First-principles data

DFT-PBEsol gives CsNa₂CdF₅ in Immm a unit cell volume (18 atoms) of 302.3 Å³. DFT (r2SCAN) gives Sr₂NiF₆ in P-3m1 a unit cell volume of 113.3 Å³, a number of atoms in the cell of 9 and a volume per atom of 12.59 Å³. DFT (r2SCAN) gives CoBi₃ in P2₁/c a unit cell volume of 446.9 Å³ and a number of formula units Z of 4. DFT-PBE predicts that Rh₂Sn in Pnma has a unit cell volume (12 atoms) of 193.7 Å³ and a volume per atom of 16.14 Å³. DFT (r2SCAN) gives Ru₂FeNiAl₄ in P4mm a unit cell volume of 102.2 Å³ and a number of atoms in the cell of 8. rVV10 predicts that Ne in Im-3m (remark: doubtful: two programs disagree under rVV10) has a unit cell volume (2 atoms) of 33.83 Å³. hybrid DFT (HSE06) predicts that Lu₂GaAlO₆ in P31m has a unit cell volume of 346.5 Å³, a number of formula units Z of 3 and a volume per atom of 11.55 Å³. DFT (r2SCAN) gives TiNbCu2 in P4mm a unit cell volume (Z = 1) of 58.31 Å³. MACE-MPA-0 (machine-learned potential) predicts that SnO₂ in P6₄22 has a unit cell volume (Z = 3) of 206.6 Å³. DFT (r2SCAN) predicts that Zr₂W₃TiC₆ in P4mm has a unit cell volume (12 atoms) of 133.9 Å³. PET-OMat-S (machine-learned potential) gives TaWCN in Pmm2 a unit cell volume (4 atoms) of 43.32 Å³. r²SCAN+rVV10 predicts that Ba₈Ge₈H₃ in Cmm2 has a unit cell volume of 1075 Å³, a number of atoms in the cell of 38 and a volume per atom of 28.29 Å³. DFT (r2SCAN) predicts that MoW7 in P4/mmm has a unit cell volume of 127.5 Å³, a number of formula units Z of 1 and a volume per atom of 15.94 Å³. DFT-PBE gives Ru4GeSn3 in R3 a unit cell volume (hexagonal axes, 24 atoms) of 416.1 Å³. GFN1-xTB (tight binding) gives Ti in P6/mmm a unit cell volume (3 atoms) of 54.78 Å³. AM05 gives Ga₂Te₃ in Imm2 a unit cell volume of 320.4 Å³ and a number of atoms in the cell of 10.